- brannerite-type ZnV₂O₆ (C2/m): r2SCAN meta-GGA unit-cell volume (Z = 2) 197.3 Å³